Calculated properties

formula; symmetry; method; result
CdSr3F8; C2/m; PET-MAD-S 1.6 (machine-learned potential); "cell volume V 368.2 Å³; number of atoms in the cell 24; volume per atom 15.34 Å³"
tetragonal NdRe6Si2; I4/mmm; DFT (r2SCAN); "conventional cell volume 294.3 Å³; number of atoms in the cell 18; volume per atom 16.35 Å³"
orthorhombic O11P2W2; Pnnm; DFT (r2SCAN); "cell volume (Z = 2) 379.8 Å³; volume per atom 12.66 Å³"
monoclinic Al4GaInSSe5; Cm; r2SCAN+D3(BJ); "unit cell volume 599.7 Å³; number of atoms in the cell 24; volume per atom 24.99 Å³"
hexagonal CZr3; P6322; DFT (r2SCAN); conventional cell volume (Z = 2) 153.2 Å³
orthorhombic Pd3Pt; Cmmm; MS0; volume of the conventional unit cell (Z = 2) 116.3 Å³
FeSi-type osmium monosilicide; P213; PBE+SOC; "cell volume V 110.0 Å³; number of atoms in the cell 8"
tetragonal LuMn2Rh4Sn; P4/mmm; DFT (r2SCAN); "unit cell volume 126.1 Å³; number of atoms in the cell 8; volume per atom 15.76 Å³"
rock-salt ZrC; Fm-3m; DFT-PBEsol; "unit-cell volume 101.9 Å³; number of atoms in the cell 8"
monoclinic S3Sb3ScTe3; Pm; rev-vdW-DF2; "unit cell volume 286.4 Å³; number of formula units Z 1"
orthorhombic Er4Mn3Sn8; Pmm2; DFT-PBE; "cell volume 363.0 Å³; number of atoms in the cell 15"
In2Ga3As2Sb3; R3m; GAM; "volume of the conventional unit cell (hexagonal axes, 30 atoms) 944.5 Å³; volume per atom 31.48 Å³"
hexagonal GeO4Sn; P63mc; DFT-PBEsol; "cell volume 295.6 Å³; number of formula units Z 2"
Ni5AlIn2; Cmmm; MACE-MPA-0 (machine-learned potential); "unit cell volume 216.6 Å³; number of atoms in the cell 16"
monoclinic As3In6PSb2; C2; DFT-PBEsol; "cell volume 712.9 Å³; number of atoms in the cell 24"
cubic AlNZr3; Pm-3m; PET-OMat-S (machine-learned potential); "unit cell volume (Z = 1) 88.56 Å³; volume per atom 17.71 Å³"
hexagonal FMg2ScSe3; P-6m2; DFT-PBEsol; conventional cell volume (Z = 1) 126.6 Å³
Cs2CdO2; I4/mmm; hybrid DFT (HSE06); "unit-cell volume 289.5 Å³; number of atoms in the cell 10"
trigonal C2GeSnV2; P3m1; hybrid DFT (HSE06); "unit cell volume 96.72 Å³; number of atoms in the cell 6"
MnIr; P-6m2; DFT (r2SCAN); unit cell volume (Z = 1) 27.86 Å³
monoclinic potassium cyanamide (K2CN2); C2/m; r2SCAN+rVV10; "volume of the conventional unit cell 175.2 Å³; number of atoms in the cell 10; volume per atom 17.52 Å³"
cubic BHfN3Zr3; Pm-3m; DFT (r2SCAN); unit cell volume (8 atoms) 100.0 Å³
orthorhombic AsPRh3; I212121; optPBE-vdW; "volume of the conventional unit cell (Z = 4) 302.9 Å³; volume per atom 15.15 Å³"
monoclinic Au3CuIn; P21/c; PET-MAD-S 1.6 (machine-learned potential); conventional cell volume (Z = 4) 346.6 Å³
half-Heusler CdLiSb; -; DFT (r2SCAN); "conventional cell volume 298.8 Å³; number of atoms in the cell 12"
tetragonal MgPd; P4/mmm; DFT (r2SCAN); "cell volume 31.34 Å³; number of formula units Z 1"
MgHgTe2; P-4m2; PBEsol+D3; "unit-cell volume 129.8 Å³; number of atoms in the cell 4"
o-lithium manganese(III) oxide; -; r2SCANh; volume of the unit cell (8 atoms) 72.64 Å³
L12 InPt3; -; DFT (LDA); "volume of the conventional unit cell 62.30 Å³; number of atoms in the cell 4"
LaN; F-43m; r2SCANh; unit cell volume (8 atoms) 175.4 Å³
tetragonal C3Ge5; I-42m; PET-OMat-S+D3(BJ) (machine-learned potential); "cell volume V (Z = 2) 227.8 Å³; volume per atom 14.24 Å³"
rhombohedral La4N4OY; R-3m; r2SCAN+rVV10; cell volume V (hexagonal axes, Z = 3) 519.9 Å³